DFT-PBEsol gives the (111) face of L12 NbCo3 (6.2 Å thick layer) an average distance from each atom to its closest neighbor of 2.489 Å, a distance between the top and bottom atomic planes of the slab of 4.102 Å and a shortest interatomic distance of 2.482 Å.
DFT-PBEsol gives AlCu (P63/mmc) (using the SnCu cell parameters) an average distance from each atom to its closest neighbor of 2.589 Å and a ⟨d⟩ from the Al site to its 6 NNs of 2.685 Å.
DFT-PBE predicts that the (110) face of WFe2Al (Fm-3m) (6.2 Å thick layer) (remark: not the ground state) has an average distance from each atom to its closest neighbor of 2.469 Å, a distance between the top and bottom atomic planes of the slab of 4.518 Å and a shortest interatomic distance of 2.436 Å.
DFT-PBEsol predicts that T2-MgAl2C2 (P-3m1) (-3% strain along [11-20], no Poisson relaxation) has an average distance from each atom to its closest neighbor of 2.069 Å, a distance from aluminum to the closest atom in its first coordination shell of 1.975 Å and a maximum first-shell Al–neighbour separation r_max of 2.211 Å.
DFT-PBEsol gives InAl2P2As (I-4m2) (using the GaAl2P2As cell parameters) an average distance from each atom to its closest neighbor of 2.359 Å and a ⟨d⟩ from the In site to its 4 NNs of 2.467 Å.
r2SCAN+D3(BJ) gives a 2D sheet of HfSeTe (P3m1) (2L) an average distance from each atom to its closest neighbor of 2.736 Å, a thickness between the outermost atoms of 9.809 Å and a mean interlayer spacing ⟨d⟩ of 6.525 Å.
DFT-PBEsol gives In2AlSb3 (I-4m2) (using the Ga2AlSb3 cell parameters) an average distance from each atom to its closest neighbor of 2.636 Å and a ⟨d⟩ from the In site to its 4 NNs of 2.696 Å.
DFT-PBE gives the (010) surface of NiCuAl (Cm) (6.8 Å film) an average distance from each atom to its closest neighbor of 2.445 Å, a distance between the top and bottom atomic planes of the slab of 5.668 Å and a shortest interatomic distance of 2.366 Å.
DFT-PBEsol gives Ga2AlN3 (I-4m2) (+1% biaxial strain parallel to (001), zero out-of-plane strain) an average distance from each atom to its closest neighbor of 1.934 Å, a distance from aluminum to the closest atom in its first coordination shell of 1.911 Å and a maximum first-shell Al–neighbour separation r_max of 1.911 Å.
DFT-PBEsol gives NaCl-type tin arsenide (+2% strain along [001], no Poisson relaxation) an average distance from each atom to its closest neighbor of 2.856 Å, a distance from tin to the closest atom in its first coordination shell of 2.856 Å and a maximum first-shell Sn–neighbour separation r_max of 2.913 Å.
DFT-PBEsol gives the (010) surface of RuGeO4 (Cmmm) (6.3 Å film) an average distance from each atom to its closest neighbor of 1.858 Å, a distance between the top and bottom atomic planes of the slab of 5.784 Å and a shortest interatomic distance of 1.816 Å.
DFT-PBEsol predicts that RuPtAgGa (F-43m) (using the RuPtAgAl cell parameters) has an average distance from each atom to its closest neighbor of 2.667 Å and a ⟨d⟩ from the Ga site to its 8 NNs of 2.667 Å.
DFT-PBEsol gives Ge5Si (P3m1) (+2.25% biaxial strain in the (11-20) plane, other dimensions held) an average distance from each atom to its closest neighbor of 2.464 Å, a distance from germanium to the closest atom in its first coordination shell of 2.448 Å and a maximum first-shell Ge–neighbour separation r_max of 2.512 Å.
DFT-PBEsol gives IrAg (P-6m2) (using the IrCu cell parameters) an average distance from each atom to its closest neighbor of 2.627 Å and a ⟨d⟩ from the Ag site to its 12 NNs of 2.640 Å.
DFT-PBEsol gives a (11-20) film of CoPdNi (about 8 Å thick, with Fe for the outermost Pd) an average distance from each atom to its closest neighbor of 2.371 Å, a thickness between the outermost atoms of 6.295 Å and a separation between a replacement atom and the closest atom in the rest of the thin film of 2.462 Å.
DFT-PBEsol gives the (010) face of ordered Hf0.5Zr0.5O2 (P21/m) (5.4 Å thick layer) (remark: doubtful: the cell's symmetry or starting geometry may have kept it from a lower structure) an average distance from each atom to its closest neighbor of 2.068 Å, a distance between the top and bottom atomic planes of the slab of 4.606 Å and a shortest interatomic distance of 2.009 Å.
DFT (r2SCAN) gives the (100) face of Hf3Si2 (P4/mbm) (14.0 Å thick layer) an average distance from each atom to its closest neighbor of 2.607 Å, a distance between the top and bottom atomic planes of the slab of 12.62 Å and a shortest interatomic distance of 2.407 Å.
DFT-PBEsol predicts that Pd2Cd3 (P-3m1) (on the lattice of Pd2In3) has an average distance from each atom to its closest neighbor of 2.746 Å and an avg. 1NN shell distance (Cd site) of 2.951 Å.
DFT (r2SCAN) gives alpha-GeTe (R3m) (+2.4% biaxial strain in the (0001) plane, other dimensions held) an average distance from each atom to its closest neighbor of 2.849 Å, a distance from tellurium to the closest atom in its first coordination shell of 2.849 Å and a maximum first-shell Te–neighbour separation r_max of 3.353 Å.
DFT-PBEsol predicts that ordered Zr0.5Ti0.5Si (P21/m) (+3% biaxial strain parallel to (100), zero out-of-plane strain) has an average distance from each atom to its closest neighbor of 2.575 Å, a distance from zirconium to the closest atom in its first coordination shell of 2.679 Å and a maximum first-shell Zr–neighbour separation r_max of 2.878 Å.
DFT-PBEsol predicts that YAuGe (P63mc) (using the LuAuGe cell parameters) has an average distance from each atom to its closest neighbor of 2.701 Å and a ⟨d⟩ from the Y site to its 14 NNs of 3.148 Å.
DFT (r2SCAN) predicts that ordered Sn0.25Si0.75 (R3m) (using the GeSi3 cell parameters) has an average distance from each atom to its closest neighbor of 2.320 Å and a ⟨d⟩ from the Sn site to its 4 NNs of 2.450 Å.
DFT-PBE predicts that the (100) face of Li2AgAlN2 (Pmn21) (4.8 Å thick layer) (remark: doubtful: the cells may differ in a second way, such as a distortion that only some of them made, so their differences needn't come from the stated change) has an average distance from each atom to its closest neighbor of 1.950 Å, a distance between the top and bottom atomic planes of the slab of 4.767 Å and a shortest interatomic distance of 1.802 Å.
DFT-PBEsol gives zinc-blende gallium(III) phosphide (using the AlP cell parameters) an average distance from each atom to its closest neighbor of 2.368 Å and a ⟨d⟩ from the Ga site to its 4 NNs of 2.368 Å.